Simulation summary

Crystal & Space group & Method & Remark & Total magnetic moment [μB per formula unit] \\
\hline
Cu$_2$FeO$_4$ & No. 74 & r2SCAN+U & - & 0.00 \\
manganese hexafluorozirconate & No. 194 & r2SCAN+U & - & 0.00 \\
Na$_2$MgV$_2$O$_7$ & No. 113 & DFT-r2SCAN & - & 0.00 \\
ThP7 & P212121 & DFT-r2SCAN & - & 0.00 \\
NaAgBaCrV$_2$O$_8$ & No. 156 & rMS-RPBEl & another spin order may be lower & 4.00 \\
Na$_2$PtCrF$_7$ & No. 9 & PBE+U & another spin order may be lower & 5.00 \\
BaSnGeF & P4/nmm & r2SCAN+rVV10 & - & 0.00 \\
AgCoF5 & P4/m & r2SCAN+U & - & 0.00 \\
CaCeV2O8 & I-4m2 & DFT-r2SCAN & - & 0.00 \\
Cs2CuFeBr6 & I4/mmm & r2SCAN+rVV10 & - & 0.00 \\
ZrGa$_3$ & No. 139 & DFT-r2SCAN & - & 0.00 \\
anhydrous magnesium sulfate & No. 82 & HSEsol & - & 0.00 \\
Li$_3$VNi$_3$O$_8$ & No. 166 & DFT-PBEsol & another spin order may be lower & 3.99 \\
pyrochlore thulium stannate & - & DFT-r2SCAN & 4f moments left out & 0.00 \\
La2Co & R-3m & DFT-r2SCAN & - & 0.00 \\
ZnPdF$_5$ & No. 15 & DFT-r2SCAN & - & 0.00 \\
ZnCo$_2$MnO$_4$ & No. 31 & r2SCAN+U+rVV10 & - & 1.00 \\
Hf$_7$N$_8$ & No. 2 & DFT-r2SCAN & - & 0.00 \\
Bi$_2$NiO$_6$ & No. 150 & r2SCAN+U & - & 0.00 \\
Mg3Ti4(PO4)6 & P-1 & r2SCAN+U & - & 4.00 \\
Ba2IrH5 & P4/nmm & DFT-r2SCAN & - & 0.00 \\
BaSn$_3$S$_4$ & No. 6 & r2SCAN+rVV10 & - & 0.00 \\
BaCuAs & No. 194 & DFT-r2SCAN & - & 0.00 \\
Ti$_3$VO$_8$ & No. 186 & DFT-r2SCAN & another spin order may be lower & 1.00 \\